DFT results

ScPS4 [P-1] was studied in r2SCAN+rVV10 (remark: without LO-TO splitting), where its highest zone-center phonon frequency equals 606 cm⁻¹. Within r2SCAN meta-GGA, CuMn31N32 [No. 139] is found to have a density of 6.27 g/cm³, an energy above competing phases of 19 meV/atom, a cohesive energy of 4.57 eV/atom and a states at Fermi level of 0.27 per eV per atom. Ir3Rh [Pm-3m] was studied in HSE06 hybrid DFT, where its formation energy equals 0.00 eV per atom. Within DFT (PBEsol), Be6Mn8Si6O24SeS [No. 195] (remark: not the ground state) is found to have a volume of 12.3 Å³ per atom. Within r2SCAN meta-GGA, La2MnRh3Sb4 [No. 115] is found to have a net magnetic moment of 0.40 μB per atom. Within r2SCAN meta-GGA, the B 1s core level of chalcopyrite CuBSe2 [I-42d] (reference: ZrB2, in space group 191) is found to have a binding energy from the valence band top of 189.95 eV, a binding energy shift of 2.05 eV, an initial state part of the shift of 2.14 eV and a screening part of the shift of -0.09 eV. Within r2SCAN meta-GGA, Ti2NbCu2Zn5 [No. 127] is found to have a mean Bader basin volume (Ti) of 11.6 Å³, a mean Bader basin volume (Nb) of 17.6 Å³, a mean Bader basin volume (Cu) of 14.3 Å³ and a mean Bader basin volume (Zn) of 14.9 Å³. A neutral C vacancy in Ti4C3O [No. 65] (Wyckoff 4e, x = 0.25, y = 0.25, z = 0, carbon-rich growth conditions) was studied in r2SCAN meta-GGA, where its unrelaxed formation energy equals 1.70 eV and its change of net moment equals 0.0 μB. Ba2InAsTe5 [No. 36] was studied in r2SCAN with spin–orbit coupling, where its valence spin splitting equals 130 meV, its conduction spin splitting equals 12 meV and its conduction spin splitting coefficient α equals 0.60 eV Å. Within r2SCAN+U shifted to the HSE06 gap, Ca2LaMoO6 [No. 14] is found to have a refractive index at 589 nm (at 47° from c) of 1.89, a refractive index at 589 nm (along b) of 2.04 and a refractive index at 589 nm (at 13° from a) of 2.22. Within r2SCAN with HSE06 band edges, a Mg vacancy in CaMgSi [No. 62] is found to have a transition level above valence band (0/-1) of 0.01 eV, a transition level below conduction band (0/-1) of 0.29 eV, a transition level above valence band (-1/-2) of 0.03 eV and a transition level below conduction band (-1/-2) of 0.27 eV. Within LC-ωPBE, YTlSSe [No. 187] is found to have a bulk modulus of 48 GPa. FeNi6Pd2 [No. 12] was studied in r2SCAN meta-GGA, where its mean Bader basin volume (Fe) equals 10.1 Å³, its mean Bader basin volume (Ni) equals 11.0 Å³ and its mean Bader basin volume (Pd) equals 15.0 Å³. FeSe4 [C2/m] was studied in PET-OMat-S (machine-learned potential), where its volume equals 20.1 Å³ per atom. TbBi2O4Br [No. 123] was studied in r2SCAN meta-GGA, where its electron Frohlich coupling equals 1.41, its electron polaron binding equals 62 meV, its electron polaron mass equals 0.35 m_e, its hole Frohlich coupling equals 2.82, its hole polaron binding equals 129 meV and its mean longitudinal polar phonon equals 44 meV. Within HSE06 hybrid DFT, SrNi2F6 [P-31m] is found to have an electronic permittivity of 2.17, a refractive index of 1.47, a birefringence of 0.027, a reflectance below the gap of 0.037 and an electronic polarisability of 8.36 Å³ per formula unit.